Computed values

| formula | symmetry | functional | remark | result |
|---|---|---|---|---|
| Mg2SeBr2 | P-3m1 | PET-OMAD-S+D3(BJ) (machine-learned potential) | - | volume of the conventional unit cell (5 atoms) 113.0 Å³; volume per atom 22.59 Å³ |
| Nb2H | C222 | PBEsol | - | unit cell volume 76.30 Å³; number of formula units Z 2 |
| MoCu3Te4 | P-43m | HSE06 | - | conventional cell volume (8 atoms) 211.7 Å³ |
| SrCoO6I | P312 | BLYP | - | conventional cell volume 132.0 Å³; number of atoms in the cell 9 |
| Rb2AgSc3F12 | R-3m | r²SCAN | - | volume of the unit cell (hexagonal axes) 931.0 Å³; number of formula units Z 3 |
| calcite-type InBO3 | - | PBEsol | - | cell volume V (hexagonal axes, Z = 6) 314.1 Å³ |
| AlInSc3N5 | Imm2 | PBEsol | - | volume of the unit cell 219.1 Å³; number of formula units Z 2 |
| La(H2PO2)3·H2O | P-1 | r²SCAN+rVV10 | - | unit-cell volume 434.3 Å³; number of atoms in the cell 38; volume per atom 11.43 Å³ |
| rutile CrO2 | P42/mnm | r²SCAN | not the ground state | conventional cell volume 56.89 Å³; number of formula units Z 2 |
| Hf4GaGeC2 | P-6m2 | r²SCAN | - | cell volume V 128.1 Å³; number of formula units Z 1 |
| Ca2Mg(PO4)2 | P2_1/c | r²SCAN | - | cell volume V (Z = 4) 631.8 Å³ |
| IrSiS | P21/c | HSE06 | - | unit-cell volume (Z = 4) 185.6 Å³; volume per atom 15.47 Å³ |
| Sr2BN2Br | R-3m | HSE06 | - | cell volume (hexagonal axes, 18 atoms) 392.6 Å³; volume per atom 21.81 Å³ |
| PdNiGeSi | P21/m | r²SCAN+rVV10 | - | conventional cell volume (Z = 2) 111.6 Å³ |
| In3Ga4P4As3 | R3m | PET-MAD-S 1.6 (machine-learned potential) | - | unit cell volume (hexagonal axes) 992.8 Å³; number of formula units Z 3 |
| InAl2GaAsSb3 | Pm | LDA | - | conventional cell volume 223.3 Å³; number of formula units Z 1 |
| Sc3Al4Se | P4/mmm | r²SCAN | - | unit cell volume 154.3 Å³; number of atoms in the cell 8 |
| Mg2As2O7 | C2/c | r²SCAN | - | volume of the unit cell 520.1 Å³; number of formula units Z 4; volume per atom 11.82 Å³ |
| MgZn3Te4 | Pmm2 | LAK | - | unit cell volume 249.9 Å³; number of formula units Z 1 |
| Ca5O4Se | C2/m | PBEsol | - | conventional cell volume (Z = 2) 329.4 Å³ |
| ZnPtSe2 | P-3m1 | SevenNet-0 (machine-learned potential) | - | unit cell volume 77.39 Å³; number of atoms in the cell 4 |
| Cr3Ti2WO16 | P2_1/m | r²SCAN+rVV10 | - | unit cell volume 589.2 Å³; number of formula units Z 2; volume per atom 13.39 Å³ |
| body-centered cubic Au | - | PET-OMat-S (machine-learned potential) | - | volume of the unit cell (2 atoms) 36.01 Å³ |
| SiO2 | C2/c | PET-MAD-S 1.6 (machine-learned potential) | - | volume of the unit cell 346.5 Å³; number of atoms in the cell 24 |
| PdSbAs | Pmn2_1 | LDA | - | conventional cell volume 122.9 Å³; number of formula units Z 2; volume per atom 20.49 Å³ |
| Tl3OAt | P6_3/mmc | PBEsol | - | cell volume 285.4 Å³; number of atoms in the cell 10 |
| WMoO6 | P4/mmm | SevenNet-0 (machine-learned potential) | - | volume of the unit cell 114.7 Å³; number of atoms in the cell 8; volume per atom 14.34 Å³ |
| Li2FeF5 | C2/c | PBE+U | - | volume of the conventional unit cell 352.3 Å³; number of atoms in the cell 32 |
| Sc2GeTe | R-3m | r²SCAN | - | volume of the conventional unit cell (hexagonal axes, 12 atoms) 280.8 Å³; volume per atom 23.40 Å³ |
| Hf4Sn3 | P6/mmm | PBEsol | - | cell volume V 150.5 Å³; number of formula units Z 1 |
| MoSiC2 | R3m | PET-OMat-S (machine-learned potential) | - | cell volume V (hexagonal axes, Z = 3) 139.5 Å³ |
| MgZn2O3 | P-3m1 | r²SCAN | - | cell volume (6 atoms) 57.61 Å³ |